First-principles data

When orthorhombic La2Y4Au4ZnAgIn6 in Imm2, orthorhombic is calculated with SevenNet-l3i5 (machine-learned potential), the conventional cell volume is 872.0 Å³ and the number of atoms in the cell is 36.

When orthorhombic Hf-Co-Sn compound Hf2CoSn3 in Cmmm, orthorhombic is calculated with DFT-PBEsol, the unit cell volume (12 atoms) is 269.5 Å³.

When rhombohedral cadmium mercury telluride (Cd3Hg5Te8) in R3m, rhombohedral is calculated with PBEsol+D3(BJ), the volume of the unit cell (hexagonal axes, 48 atoms) is 1610 Å³ and the volume per atom is 33.54 Å³.

When Hf5Pd in P4/mmm is calculated with DFT-PBEsol, the unit cell volume is 121.3 Å³ and the number of formula units Z is 1.